We ran r2SCAN on RbAlAsH (#160) and found that its electron band mass is 0.47 m_0.
When Mg₂Cd₂STe₃ (#8) is calculated with r²SCAN+D4, the electron band mass is 0.18 m_0.
When FrNdZnSe₃ (#63) is calculated with r²SCAN+rVV10, the electron band mass is 0.45 m_0.
We ran r2SCAN on Rb₂Sr(CO₃)₂ (#166) and found that its electron band mass is 0.66 m_0.
When PbCd₂F₆ (#12) is calculated with r2SCAN, the electron band mass is 0.77 m_0.
When Na2BaInF8 (P2/m) is calculated with r2SCAN, the electron band mass is 25.00 m_0.
When Fr₃YLu₂S₆ (#12) (at 4 GPa) is calculated with PBEsol (remark: doubtful), the electron band mass is 0.39 m_0.
When libethenite-type cobalt hydroxide phosphate is calculated with r²SCAN+U, the electron band mass is 24.00 m_0.
We ran HSE06+D3(BJ) on LaH2I (R-3m) and found that its electron band mass is 1.31 m_0.
We ran r²SCAN+SOC on NaLiCdSnTe₄ (#82) (remark: doubtful) and found that its electron band mass is 0.28 m_0.
We ran r²SCAN+rVV10 on C14H21NO4 (P-1) and found that its electron band mass is 17.00 m_0.
When BaFeSn₂F₈ (#2) is calculated with r²SCAN+U, the electron band mass is 1.10 m_0.
We ran r2SCAN on hafnyl sulfate (HfO(SO₄)) (#62) and found that its electron band mass is 1.10 m_0.
We ran r²SCAN+rVV10 on mercury(II) orthoborate (Hg₃(BO₃)₂) (#167) and found that its electron band mass is 1.30 m_0.
We ran r2SCAN on PdIr2S4 (Pnma) and found that its electron band mass is 0.95 m_0.
We ran r2SCAN on Ba₃Pb₂(BO₃)₃Cl (#20) and found that its electron band mass is 2.30 m_0.
We ran r²SCAN+rVV10 on BaErAgTe₃ (#63) and found that its electron band mass is 0.55 m_0.
We ran r²SCAN+U on SrFeSbO5 (C2/c) and found that its electron band mass is 2.50 m_0.
We ran r2SCAN on Ba₃ZnON₂ (#123) and found that its electron band mass is 0.60 m_0.
We ran r²SCAN+rVV10 on Cs₂KTlCl₆ (#225) and found that its electron band mass is 0.64 m_0.
When Be₂Zn₂TeS₃ (#6) is calculated with r2SCAN, the electron band mass is 0.33 m_0.
When Au₂MoO₄ (#227) is calculated with LDA+U, the electron band mass is 1.46 m_0.
When silver(I) hydrosulfide (AgSH) (#39) is calculated with r²SCAN+rVV10, the electron band mass is 0.49 m_0.
When BeAl2Te3Se (P1) is calculated with PBEsol, the electron band mass is 0.37 m_0.
When Cs2PbHgCl6 (Fm-3m) is calculated with PBEsol, the electron band mass is 0.27 m_0.
We ran r2SCAN on BiRhO₃ (#62) and found that its electron band mass is 2.00 m_0.
When beta-acetonitrile (ethanenitrile) (#36) (at 4 GPa) is calculated with r²SCAN+D3(BJ), the electron band mass is 0.93 m_0.
When spinel manganese thiochromite is calculated with r2SCAN, the electron band mass is 0.91 m_0.
When K₂PbNpS₄ (#10) is calculated with r²SCAN+rVV10, the electron band mass is 14.00 m_0.
We ran r²SCAN+rVV10 on B2O3 (C2/m) and found that its electron band mass is 1.40 m_0.
When MgGa₂F₆ (#15) is calculated with r2SCAN, the electron band mass is 0.77 m_0.
When thallium iron trichloride (TlFeCl₃) (#12) is calculated with r²SCAN+U+rVV10, the electron band mass is 26.00 m_0.